Calculated properties

[r2SCAN+rVV10] Cs3Te22 [I4/m, #87]: V/N = 37.4 Å^3/atom
[r2SCAN+rVV10] La8CSe4S3 [R-3m, #166]: closest La–C contact distance = 2.73 Å, closest La–S contact distance = 2.91 Å, closest La–Se contact distance = 3.03 Å
[r2SCAN with spin–orbit coupling] Cu6TaVS8 [P-4m2, #115] (remark: The undoped crystal's own electrons and holes change the coefficient by 10 μV/K or more up to 10¹⁸ per cm³ at 900 K, and the second set's often at heavier doping and lower temperature too. Those values hang on the gap, and on giving electrons and holes the same relaxation time. r2SCAN usually makes a gap too narrow. HSE06 gives these bands a gap of 2.14 eV): ratio of electrical conductivity to relaxation time at 600 K without doping = 3.3e-05 ×10¹⁸ per Ω m s, ratio of electrical conductivity to relaxation time at 900 K without doping = 0.0041 ×10¹⁸ per Ω m s
[r2SCAN+U+rVV10] CeFe2Br8 [C2/m]: Bader volume averaged over Ce sites = 19.1 Å^3, Bader volume averaged over Fe sites = 14.0 Å^3, Bader volume averaged over Br sites = 37.8 Å^3
[DFT-r2SCAN] ThAs2 [Pnma, #62]: Th 6d projected DOS at the Fermi level (states/eV per Th atom) = 0.055, Th 5f projected DOS at the Fermi level (states/eV per Th atom) = 0.027, As 4s projected DOS at the Fermi level (states/eV per As atom) = 0.004, As 4p projected DOS at the Fermi level (states/eV per As atom) = 0.035
[MACE-MPA-0 (machine-learned potential)] Zr2MoTiSi4 [Pm, #6]: lowest optical phonon frequency at Γ (imaginary shown as negative) = 117.5 cm^-1
[DFT-HSE06] Al3V2O8 [P21, #4]: theoretical minimum direct energy gap = 2.15 eV, mass density = 4.35 g/cm^3, ΔE vs. competing phases = 30 meV atom⁻¹
[DFT-r2SCAN] ordered Mg0.75Zn0.25O [P4/mmm, #123]: effective mass of electrons = 0.36 mₑ
[DFT-r2SCAN] awaruite (FeNi3), Ti as a dilute alloying solute (remark: it replaces Fe): ΔH_sol at saturation = 0.49 eV, volume change of the host lattice = 2.9 Å³ per solute atom, solute magnetic moment = -0.2 μ_B
[DFT-r2SCAN] Y3Ag2Ga3 [Cmcm, #63]: unscreened intraband plasma energy = 3.08 eV, minimum unscreened plasma energy over polarizations = 2.31 eV, energy of the lowest plasmon mode = 13.05 eV, −ε_1/ε_2 at 633 nm = 0.25, solar absorptance at zero transmittance = 44 %, VLT (10 nm film) = 37 %
[r2SCAN with spin–orbit coupling] ordered Hf0.25Zr0.75O2 [P-1, #2], n-type carriers: Seebeck coefficient α for a doping density of 1e+18/cm³ at 900 K = -750 μV K⁻¹, Seebeck coefficient α for a doping density of 1e+19/cm³ at 900 K = -552 μV K⁻¹, Seebeck coefficient α for a doping density of 1e+20/cm³ at 900 K = -355 μV K⁻¹, Seebeck coefficient α for a doping density of 1e+21/cm³ at 900 K = -168 μV K⁻¹
[DFT-HSE06] CoFe(PO4)2 [P21/m, #11]: maximum absolute site-projected moment within Fe spheres = 4.02 μ_B, maximum absolute site-projected moment within Co spheres = 3.05 μ_B, maximum absolute site-projected moment within O spheres = 0.14 μ_B
[r2SCAN+rVV10] PtZrMoSe6 [P3m1, #156]: V/N = 22.5 Å^3/atom
[DFT-r2SCAN] tetragonal Mo5Si3: mean linear CTE at 300 K = 6.6 ppm/K, mean coefficient of linear thermal expansion from 300 to 1000 K = 7.3 ppm/K, full-QHA average linear expansion coefficient α at 300 K = 6.9 ppm/K, electronic part of the thermal expansion = 0.1 ppm/K, mode-averaged Grüneisen parameter ⟨γ⟩ at T = 300 K = 1.92, thermal pressure coefficient at 300 K = 5.0 MPa/K; vs experimental value: linear thermal expansion coefficient 6.7 10⁻⁶/K
[DFT-r2SCAN] TiGeO4 [I-4m2]: modulus of elasticity in shear = 76.4 GPa, Young's modulus of elasticity = 204 GPa, lateral contraction ratio ν = 0.33, mass density = 4.65 g/cm^3, K = 203 GPa, Ranganathan–Ostoja-Starzewski anisotropy index = 0.33
[r2SCAN+rVV10] hexagonal niobium nitride (10-10)/cuprous oxide (110) interface (remark: this method failed a lab check: work of separation): work of separation = 1.30 J m⁻²
[r2SCAN+rVV10] In2TaF8 [P-1, #2]: L* (CIELAB colour) = 29, colour parameter a* = 2, CIELAB b* (+ yellow, − blue) = -13, chroma (C*_ab) = 13
[DFT-PBEsol] Cu2InAlSeS3 [P1, #1] (remark: doubtful): static k value = 11.4
[DFT-r2SCAN] MgZrTi [P4/nmm]: mass density = 4.33 g/cm^3
[r2SCAN+rVV10 shifted to the HSE06 gap] C16H16Br2O4S2 [C2/c]: static refractive index n(0) = 1.78, high-frequency dielectric constant = 3.16, refractive index at a wavelength of 589 nm = 1.82, long-wavelength birefringence = 0.198, birefringence Δn at 589 nm = 0.226, V_d = 29
[PET-MAD-S 1.6 (machine-learned potential)] cubic CdO2 [Pa-3]: V/N = 12.5 Å^3/atom
[r2SCAN+rVV10] C6H6O5S [P21/c]: b-axis hole mass m_h,b = 4.2 mₑ, hole effective mass at 10 degrees from the crystallographic c direction = 4.9 mₑ, m* of holes at 10° from the normal to (100) = 14 mₑ
[MACE-MPA-0 (machine-learned potential)] Ta2Zn [Fmmm, #69]: compression modulus = 136 GPa
[DFT-r2SCAN] Sr2Ca2Ni3C5 [C2/m, #12]: compression modulus = 80 GPa
[DFT-r2SCAN] Ag3Cu3P2S8 [P1, #1]: temperature coefficient of the band gap at 300 K = -0.34 meV/K, zero-point renormalization of the band gap = -115 meV, E_g(300 K) − E_g(static lattice) = -166 meV, temperature-induced bandgap shift from 0 K to 300 K = -51 meV, Tr(ε_∞)/3 = 7.50
[DFT-r2SCAN] CrNb3S6 [P6322], neutral Cr vacancy, Cr-rich: formation enthalpy = 1.71 eV
[r2SCAN+rVV10] tantalum(V) nitride (110) (pseudobrookite type)/rhenium(0001) interface: interface distance d_int = 1.41 Å
[r2SCAN+rVV10] NaCdSb [Pnma, #62], (101) face, NaSb termination above Na: direction-averaged surface stress (tensile positive) = 0.3 N/m
[DFT-r2SCAN] NdSm3Cu2O8 [P4mm, #99]: energy offset ΔE to the next same-spin valence band = 0.04 eV
[DFT-r2SCAN] Ca2CoZnC [P4/mmm, #123]: size of the Co NMR quadrupolar coupling C_Q = 99.0 MHz, position of the highest-frequency peak in the cobalt NQR spectrum = 21.2 MHz, zz component of the Zn electric-field-gradient tensor in its principal axis system = -3.50 ×10²¹ V/m², Zn-site field-gradient asymmetry parameter = 0.06, size of the Zn NMR quadrupolar coupling C_Q = 10.3 MHz, position of the highest-frequency peak in the zinc NQR spectrum = 3.10 MHz
[SevenNet-l3i5 (machine-learned potential)] Hf4MoC2N3 [I4mm, #107]: V/N = 11.9 Å^3/atom
[PET-OMat-S (machine-learned potential)] SrCa3Zn6Ga2 [R3m]: E_f = -0.27 eV atom⁻¹